DFT results

Q: What does r²SCAN give for Sc₆Fe₂Al intermetallic (space group Immm)?
A: The shear modulus is 36 GPa and the Young modulus is 93 GPa.

Q: What does r²SCAN give for Rh3AuAl4 (space group P4/mmm)?
A: The shear modulus is 83.0 GPa, the Young modulus is 217 GPa, the Poisson's ratio (μ) is 0.31, the density is 9.15 g/cc, the bulk modulus (K) is 189 GPa and the universal anisotropy is 0.21.

Task: estimate the r²SCAN result for FePt₈ intermetallic (space group I4/mmm).
Answer: shear modulus 87 GPa and Young modulus 235 GPa

Task: estimate the r2SCAN+rVV10 result for Y₂RhSi₂ (yttrium rhodium silicide) (space group C2/m).
Answer: shear modulus 74 GPa and Young modulus 182 GPa

Task: estimate the r²SCAN result for Sc4NbRh5 (space group P4/mmm).
Answer: shear modulus 48.0 GPa, Young modulus 131 GPa, Poisson's ratio (μ) 0.36, density 7.98 g/cc, bulk modulus (K) 155 GPa and universal anisotropy 0.75

Task: estimate the r²SCAN result for BaCaAl (space group I4mm).
Answer: shear modulus 13.4 GPa, Young modulus 32.7 GPa, Poisson's ratio (μ) 0.22, density 2.99 g/cc, bulk modulus (K) 19.7 GPa and universal anisotropy 0.90

Task: estimate the r2SCAN+rVV10 result for Cu₂MgGeSe₄ (space group I4̄).
Answer: shear modulus 25 GPa and Young modulus 66 GPa

Task: estimate the r2SCAN+rVV10 result for C16H19OP (space group Pc).
Answer: shear modulus 6.9 GPa, Young modulus 17.5 GPa, Poisson's ratio (μ) 0.27, density 1.28 g/cc, bulk modulus (K) 12.5 GPa and universal anisotropy 0.42

Q: What does r²SCAN give for La₂Pd₄Zn₃Al intermetallic (space group P4̄m2)?
A: The shear modulus is 15.1 GPa, the Young modulus is 43.2 GPa, the Poisson's ratio (μ) is 0.43, the density is 7.94 g/cc, the bulk modulus (K) is 98.3 GPa and the universal anisotropy is 1.6.

Task: estimate the r²SCAN result for Cu₄SnP₁₀ (copper tin phosphide) (space group R3m).
Answer: shear modulus 59 GPa and Young modulus 136 GPa

Q: What does r²SCAN give for YMgAu₂Ga₂ intermetallic (space group P3̄m1)?
A: The shear modulus is 38.0 GPa, the Young modulus is 100 GPa, the Poisson's ratio (μ) is 0.32, the density is 9.30 g/cc, the bulk modulus (K) is 87.4 GPa and the universal anisotropy is 0.44.

Task: estimate the r²SCAN result for Sr₂Pt₃O₈ (strontium platinum oxide) (space group C2/m).
Answer: shear modulus 40.7 GPa, Young modulus 110 GPa, Poisson's ratio (μ) 0.35, density 8.02 g/cc, bulk modulus (K) 122 GPa and universal anisotropy 0.69

Q: What does r²SCAN give for gallium vanadate (space group Cmcm) (nonmagnetic calculation)?
A: The shear modulus is 63.6 GPa and the Young modulus is 160 GPa.

Q: What does r²SCAN give for Ta₂Nb₅ intermetallic (space group I4/mmm)?
A: The shear modulus is 30.0 GPa, the Young modulus is 85.2 GPa, the Poisson's ratio (μ) is 0.42, the density is 10.9 g/cc, the bulk modulus (K) is 183 GPa and the universal anisotropy is 1.9.

Task: estimate the r2SCAN+U result for scheelite-type ErCrO₄.
Answer: shear modulus 66 GPa and Young modulus 174 GPa

Q: What does r²SCAN give for Y₃RuPt₂ intermetallic (space group P4/mmm)?
A: The shear modulus is 45.7 GPa, the Young modulus is 122 GPa, the Poisson's ratio (μ) is 0.33, the density is 10.2 g/cc, the bulk modulus (K) is 121 GPa and the universal anisotropy is 0.12.

Task: estimate the r²SCAN result for Pt₉Ga₃B₄ (platinum gallium boride) (space group P6̄2c).
Answer: shear modulus 59.9 GPa, Young modulus 164 GPa, Poisson's ratio (μ) 0.37, density 15.5 g/cc, bulk modulus (K) 207 GPa and universal anisotropy 0.15

Task: estimate the r²SCAN result for AgCuF₄ (silver copper fluoride) (space group C2/c).
Answer: shear modulus 19.3 GPa, Young modulus 52.3 GPa, Poisson's ratio (μ) 0.36, density 5.44 g/cc, bulk modulus (K) 58.5 GPa and universal anisotropy 0.58

Task: estimate the r²SCAN result for Ti₂Ni₂In intermetallic (space group P4₂/mnm).
Answer: shear modulus 64 GPa and Young modulus 169 GPa

Q: What does r²SCAN give for NiRh₄Ga₅ intermetallic (space group P4/mmm)?
A: The shear modulus is 63.0 GPa, the Young modulus is 171 GPa, the Poisson's ratio (μ) is 0.36, the density is 10.3 g/cc, the bulk modulus (K) is 203 GPa and the universal anisotropy is 0.88.

Task: estimate the r²SCAN result for ordered SrIr₂Sn₀.₅Ge₁.₅ (space group P4̄m2).
Answer: shear modulus 47.0 GPa, Young modulus 126 GPa, Poisson's ratio (μ) 0.34, density 10.9 g/cc, bulk modulus (K) 132 GPa and universal anisotropy 0.21

Task: estimate the r²SCAN result for V2Ga2Al7 (space group C2/m).
Answer: shear modulus 59.7 GPa, Young modulus 150 GPa, Poisson's ratio (μ) 0.26, density 4.19 g/cc, bulk modulus (K) 103 GPa and universal anisotropy 0.26

Task: estimate the r2SCAN+rVV10 result for pyrargyrite Ag3SbS3 (space group R3c).
Answer: shear modulus 6.7 GPa, Young modulus 19.0 GPa, Poisson's ratio (μ) 0.41, density 5.86 g/cc, bulk modulus (K) 35.6 GPa and universal anisotropy 3.1
Experimentally, it has a density of 5.8 g/cm³ (pyrargyrite, specific gravity, rounded).

Task: estimate the r²SCAN result for BiVO4 (space group Pbcn).
Answer: shear modulus 36.9 GPa, Young modulus 97.3 GPa, Poisson's ratio (μ) 0.32, density 6.74 g/cc, bulk modulus (K) 87.0 GPa and universal anisotropy 0.93
Experimentally, BiVO4 (Pbcn) has a density of 6.57 g/cm³ (pucherite). Experimentally, BiVO4 (C2/c) has a bulk modulus of 150 GPa.